Computed values

Q: What does r2SCAN give for NbSeO5 (P1) (remark: signs depend on the cell's orientation)?
A: The SHG coefficient d16 is -2.13 pm/V, the SHG coefficient d14 is -1.34 pm/V, the SHG coefficient d12 is -0.86 pm/V and the SHG coefficient d31 is -0.03 pm/V.